MgZrCu (P-62m) | r²SCAN | electrons per atom (filled shells, Zr 4d): 3.4 | band centre from the Fermi level (filled shells, Zr 4d): -1.55 eV | electrons per atom (filled shells, Cu 3d): 9.7 | band centre from the Fermi level (filled shells, Cu 3d): -3.36 eV
PtSi contact to Si(111), with segregated Bi | r2SCAN with HSE06 band edges (remark: this method failed its lab check) | electron barrier: 0.58 eV | hole barrier: 0.54 eV
Zr12In3Ga (P4/mmm) | r²SCAN | unscreened plasma energy of free electrons: 3.46 eV | least unscreened plasma energy over polarisations: 3.32 eV | lowest plasmon: 15.89 eV | plasmonic quality −ε1/ε2 at 633 nm: 0.07 | sunlight absorbed by an opaque piece: 38 % | daylight through a 10 nm film: 21 %
CsS2O4 (P21/c) | r²SCAN | electron mass (along a): 5.7 m_e
ZrIn3 (I4/mmm), -1.2% biaxial strain in the (001) plane | PET-MAD-S 1.6 (machine-learned potential) | volume: 21.8 Å³ per atom
SrAgTe2S4 (I-42m) | r²SCAN | nearest neighbours (Ag–S): 2.57 Å | nearest neighbours (Te–S): 2.63 Å | nearest neighbours (Sr–S): 3.13 Å
Ag5Ge (Cmmm) | r²SCAN | interband ε2 (0.5 eV): 89 | interband ε2 (0.75 eV): 49 | interband ε2 (1 eV): 26 | interband ε2 (1.25 eV): 20 | interband ε2 (1.5 eV): 16 | interband ε2 (2 eV): 13
Rh2NbIn (P4/mmm) | r²SCAN | permittivity at 633 nm (ε1): -0.19 | permittivity at 633 nm (ε2): 25